DFT results

Q: What does r²SCAN give for orthorhombic LuCuB5O10 (Ibam, orthorhombic)?
A: The cell volume (68 atoms) is 658.9 Å³ and the volume per atom is 9.690 Å³.

Q: What does MACE-MPA-0 (machine-learned potential) give for tetragonal RbInS2 (I-42d, tetragonal)?
A: The cell volume (Z = 4) is 506.6 Å³.

Task: estimate the r²SCAN result for BaCaHf2O6 (P4/mmm).
Answer: cell volume (10 atoms) 140.9 Å³

Task: estimate the vdW-DF result for Na2CaPbBr6 (R3).
Answer: cell volume (hexagonal axes) 1037 Å³, number of formula units Z 3 and volume per atom 34.57 Å³

Task: estimate the WC result for Au6In2Bi (C2/m) (remark: doubtful: it relaxed to a cell whose proportions differ from the given one's by over 8%).
Answer: cell volume (18 atoms) 358.6 Å³

Q: What does revPBE give for cubic BaTiO3?
A: The cell volume (5 atoms) is 66.52 Å³.

Task: estimate the MACE-MPA-0 (machine-learned potential) result for monoclinic Li2PbO3 (C2/c, monoclinic).
Answer: cell volume 270.7 Å³, number of formula units Z 4 and volume per atom 11.28 Å³

Task: estimate the MS0 result for hexagonal ZrPdSi (P-62m, hexagonal).
Answer: cell volume 146.7 Å³ and number of atoms in the cell 9

Q: What does PET-OMat-S (machine-learned potential) give for monoclinic NbV3O8 (P2/m, monoclinic)?
A: The cell volume (Z = 1) is 132.5 Å³ and the volume per atom is 11.04 Å³.

Q: What does PBE+D3(BJ) give for trigonal ordered Al0.25In0.75N (P3m1, trigonal)?
A: The cell volume (8 atoms) is 116.4 Å³.

Task: estimate the WC result for trigonal In2Ga4PSb5 (P3m1, trigonal).
Answer: cell volume (12 atoms) 353.4 Å³ and volume per atom 29.45 Å³

Q: What does PET-OMat-S (machine-learned potential) give for Co4Pt2Ni2Al3Si (Fmm2)?
A: The cell volume (48 atoms) is 674.7 Å³.

Task: estimate the r²SCAN+rVV10 result for In3GaBr4 (Cmcm).
Answer: cell volume 982.1 Å³ and number of atoms in the cell 32

Task: estimate the r²SCAN result for cubic CaLaCuIn (F-43m, cubic).
Answer: cell volume 430.7 Å³ and number of formula units Z 4

Q: What does WC give for Sc2Te (P63mc)?
A: The cell volume (Z = 2) is 152.9 Å³.

Task: estimate the PET-OMat-S (machine-learned potential) result for hexagonal Ru9Ir (P-6m2, hexagonal).
Answer: cell volume (10 atoms) 138.4 Å³ and volume per atom 13.84 Å³